DFT results

FeAu (P4/mmm) / r²SCAN / minimum Fe–Au interatomic distance 2.77 angstrom
Au8In2Sb (C2/m) / r²SCAN / NN Au–Au separation 2.74 angstrom / minimum Au–Sb interatomic distance 2.77 angstrom / minimum Au–In interatomic distance 2.83 angstrom
palladium titanium silicide (Pd2TiSi) (Cmcm, #63) / r²SCAN / minimum Pd–Si interatomic distance 2.42 angstrom / minimum Ti–Si interatomic distance 2.68 angstrom
neodymium diantimonide (NdSb2) (Cmce, #64) / r2SCAN+rVV10 / NN Sb–Sb separation 2.82 angstrom / minimum Nd–Sb interatomic distance 3.15 angstrom
Ce6IrBr10 (P-1) / r2SCAN+U / minimum Ce–Ir interatomic distance 2.69 angstrom / minimum Ce–Br interatomic distance 2.94 angstrom
B2 strontium oxide / r²SCAN / minimum Sr–O interatomic distance 2.69 angstrom
calcium iron nickel germanide (CaFeNiGe2) (I-4m2, #119) / r²SCAN / minimum Fe–Ge interatomic distance 2.39 angstrom / minimum Ni–Ge interatomic distance 2.39 angstrom / minimum Ca–Ge interatomic distance 3.14 angstrom
silica (SiO2) (Pna21, #33) / r²SCAN / minimum Si–O interatomic distance 1.61 angstrom
LaPt3As (P4/nmm) / r²SCAN / minimum Pt–As interatomic distance 2.39 angstrom / minimum La–Pt interatomic distance 3.06 angstrom
barium lead plutonium oxide (Ba2PbPuO6) (Fm-3m, #225) / r²SCAN / minimum Pb–O interatomic distance 2.16 angstrom / minimum Pu–O interatomic distance 2.19 angstrom / minimum Ba–O interatomic distance 3.07 angstrom
TaNbV2Ni2 (Amm2) / r²SCAN / minimum V–Ni interatomic distance 2.36 angstrom / NN V–V separation 2.36 angstrom / NN Ni–Ni separation 2.40 angstrom / minimum Ta–Ni interatomic distance 2.73 angstrom / minimum Nb–Ni interatomic distance 2.78 angstrom
strontium magnesium manganese hydride (SrMg2MnH8) (P-3m1, #164) / r²SCAN / minimum Mn–H interatomic distance 1.61 angstrom / minimum Mg–H interatomic distance 1.90 angstrom / minimum Sr–H interatomic distance 2.68 angstrom
K2Cr2TiSe6 (C2/m) / r2SCAN+rVV10 / minimum Cr–Se interatomic distance 2.54 angstrom / minimum Ti–Se interatomic distance 2.56 angstrom / minimum K–Se interatomic distance 3.23 angstrom
barium indium americium oxide (Ba4In2Am2O11) (Amm2, #38) / r²SCAN / minimum In–O interatomic distance 2.06 angstrom / minimum Am–O interatomic distance 2.17 angstrom / minimum Ba–O interatomic distance 2.71 angstrom
Ba5MgAg4 intermetallic (P4/mmm, #123) / r²SCAN / minimum Ba–Ag interatomic distance 3.52 angstrom / minimum Ba–Mg interatomic distance 3.77 angstrom
Rb2Li2ZrSe4 (C2/m) / r2SCAN+rVV10 / minimum Li–Se interatomic distance 2.47 angstrom / minimum Zr–Se interatomic distance 2.71 angstrom / minimum Rb–Se interatomic distance 3.45 angstrom